Simulation summary

Q: What does DFT-r2SCAN give for Cs4Au2Cu2TeSe2S (space group P1)?
A: The cell volume is 469.2 Å³ and the number of formula units Z is 1.

Task: estimate the HISS+SOC result for Sc3Pd2Al4 (space group P-6).
Answer: conventional cell volume 160.1 Å³ and number of formula units Z 1

Task: estimate the MACE-MPA-0 (machine-learned potential) result for Cu3Ag (space group I4/mmm, #139).
Answer: unit cell volume 108.7 Å³ and number of atoms in the cell 8

Task: estimate the r²SCAN+rVV10 result for HfRuIrAl (space group F-43m).
Answer: unit-cell volume (16 atoms) 242.1 Å³ and volume per atom 15.13 Å³

Task: estimate the DFT-HSE06 result for AgMg3Zn2 (space group Amm2).
Answer: cell volume (Z = 2) 218.4 Å³ and volume per atom 18.20 Å³

Q: What does DFT-r2SCAN give for Ca2YCu2Si2Se (space group R-3m, #166)?
A: The unit cell volume (hexagonal axes, 24 atoms) is 502.8 Å³.

Task: estimate the rVV10 result for C5N4 (space group R3c, #161).
Answer: unit cell volume (hexagonal axes) 754.9 Å³ and number of atoms in the cell 54

Q: What does r²SCAN-L give for NbAuAl (space group I4mm, #107)?
A: The unit cell volume (6 atoms) is 100.2 Å³.

Task: estimate the DFT-r2SCAN result for Sr2IrPd3Sb4 (space group P-4m2, #115).
Answer: unit cell volume 232.2 Å³ and number of formula units Z 1

Q: What does MEAM (force field) give for hcp Cu (space group P63/mmc)?
A: The cell volume is 23.61 Å³ and the number of atoms in the cell is 2.

Q: What does r²SCAN+rVV10 give for BaGe(BO3)2 (space group R-3c, #167)?
A: The unit cell volume (hexagonal axes, 60 atoms) is 694.2 Å³.

Q: What does DFT-r2SCAN give for LiBrO3 (space group R3m, #160)?
A: The cell volume V (hexagonal axes, 15 atoms) is 246.2 Å³ and the volume per atom is 16.41 Å³.

Q: What does DFT-r2SCAN give for In4GeSb2Te (space group I-42m, #121)?
A: The unit cell volume (Z = 2) is 544.2 Å³.

Q: What does DFT-r2SCAN give for antiperovskite Co3SnC (space group Pm-3m, #221)?
A: The volume of the conventional unit cell is 55.95 Å³ and the number of atoms in the cell is 5.

Q: What does LAK give for cubic hafnium oxide (space group Fm-3m, #225)?
A: The volume of the unit cell is 130.5 Å³ and the number of atoms in the cell is 12.

Task: estimate the DFT-PBEsol result for TlHgNO3Cl2 (space group P6_3/mmc, #194).
Answer: volume of the unit cell 319.8 Å³, number of formula units Z 2 and volume per atom 19.98 Å³

Q: What does DFT-PBE give for LiBF4 (space group P-43m)?
A: The conventional cell volume (Z = 1) is 62.64 Å³.

Task: estimate the MACE-MPA-0 (machine-learned potential) result for bornhardtite (tricobalt tetraselenide).
Answer: unit cell volume (Z = 8) 977.9 Å³

Task: estimate the DFT-r2SCAN result for WMo2Ni3Pd3 (space group Pmmn, #59).
Answer: unit cell volume (Z = 2) 243.0 Å³

Q: What does DFT-PBE give for phosphorus oxynitride (space group I2_12_12_1, #24)?
A: The unit-cell volume (12 atoms) is 155.9 Å³ and the volume per atom is 12.99 Å³.

Q: What does HSE06+D3(BJ) give for ordered SnS1.5Se0.5 (space group C2/m, #12)?
A: The conventional cell volume (24 atoms) is 547.4 Å³.

Task: estimate the DFT-PBEsol result for FeWSi2 (space group Amm2, #38).
Answer: volume of the conventional unit cell (Z = 2) 104.0 Å³

Task: estimate the MACE-MPA-0 (machine-learned potential) result for Na4MgAu (space group I422, #97).
Answer: unit cell volume 348.6 Å³ and number of atoms in the cell 12

Q: What does BKS (force field) give for pyrite-type silica (space group Pa-3, #205)?
A: The unit cell volume (12 atoms) is 85.53 Å³ and the volume per atom is 7.128 Å³.